{"compound": "wurtzite SnC", "space_group": "P63mc", "method": "DFT (PBE)", "unit cell volume [Å³]": 65.68, "number of formula units Z": 2}
{"compound": "V4SiN3", "space_group": "P63/mmc", "method": "DFT (PBEsol)", "unit cell volume (Z = 2) [Å³]": 155.7}
{"compound": "C15 Laves phase Ir2Ce", "method": "PET-OMat (a learned potential that was trained on PBE), at its own relaxed structure and not DFT's", "unit-cell volume (Z = 8) [Å³]": 441.6}
{"compound": "CsO2I", "space_group": "C2/c", "method": "r2SCAN meta-GGA", "conventional cell volume (16 atoms) [Å³]": 391.7}
{"compound": "CoNi intermetallic", "space_group": "Pm-3m", "method": "mBEEF", "volume of the conventional unit cell [Å³]": 22.15, "number of formula units Z": 1, "volume per atom [Å³]": 11.08}
{"compound": "α-Pt2Si", "method": "DFT (PBEsol)", "unit-cell volume (Z = 2) [Å³]": 91.78}
{"compound": "Sc4O2SbTe", "space_group": "P-6m2", "method": "vdW-DF2", "unit-cell volume [Å³]": 147.7, "number of atoms in the cell": 8, "volume per atom [Å³]": 18.47}
{"compound": "Sr2BeN2 (strontium beryllium nitride)", "space_group": "I4/mmm", "method": "r2SCAN meta-GGA", "unit cell volume (10 atoms) [Å³]": 172.3}
{"compound": "La2O3 (lanthanum oxide)", "space_group": "Pbcn", "method": "r2SCAN meta-GGA", "volume of the unit cell (Z = 4) [Å³]": 345.0}
{"compound": "KCuSe (potassium copper selenide)", "space_group": "P63/mmc", "method": "HSE06 hybrid DFT", "conventional cell volume [Å³]": 147.9, "number of atoms in the cell": 6}
{"compound": "ScNbCo2Sb2 (scandium niobium cobalt antimonide)", "space_group": "R3m", "method": "PET-OMat-S (machine-learned potential)", "volume of the conventional unit cell (hexagonal axes) [Å³]": 327.0, "number of formula units Z": 3}
{"compound": "BaAgBi", "space_group": "P-6m2", "method": "r2SCAN meta-GGA", "unit cell volume [Å³]": 101.8, "number of atoms in the cell": 3}
{"compound": "PdNi2ZnCd2", "space_group": "I4mm", "method": "AM05", "unit cell volume [Å³]": 335.1, "number of atoms in the cell": 24}
{"compound": "La2BeP2Te", "space_group": "P-6m2", "method": "optB88-vdW", "cell volume [Å³]": 192.4, "number of formula units Z": 1}
{"compound": "Zn3CdSe2Te2", "space_group": "P3m1", "method": "r2SCAN meta-GGA", "volume of the unit cell [Å³]": 217.1, "number of formula units Z": 1}
{"compound": "BeHg3S4 (beryllium mercury sulfide)", "space_group": "P-43m", "method": "vdW-DF3-opt2", "unit cell volume (Z = 1) [Å³]": 180.8}